r2SCAN gives Ge2Sc (Fmmm) a volume of the unit cell of 222.9 Å³, a number of atoms in the cell of 12 and a volume per atom of 18.57 Å³. rVV10 predicts that Hg₂SSe (R3̄m) has a volume of the unit cell (hexagonal axes) of 285.5 Å³, a number of formula units Z of 3 and a volume per atom of 23.80 Å³. HSE06 predicts that FHfN (R3̄m) has a cell volume V (hexagonal axes, Z = 6) of 208.1 Å³. r2SCAN gives Be₂CdMgTe₄ (I4̄) a unit cell volume (16 atoms) of 447.2 Å³ and a volume per atom of 27.95 Å³. PBE+D3(BJ) predicts that AlGa₂N₃ (Cmc2₁) has a unit-cell volume (Z = 4) of 274.7 Å³. OFR2 predicts that LuGaB2O6 (R-3) has a volume of the unit cell (hexagonal axes, Z = 3) of 295.8 Å³. r2SCAN gives Co3Zn5 (Cmmm) a unit cell volume of 199.8 Å³, a number of formula units Z of 2 and a volume per atom of 12.49 Å³. LDA predicts that C₃Fe₈SnTi₄ (Pm3̄m) has a volume of the unit cell (Z = 1) of 162.9 Å³.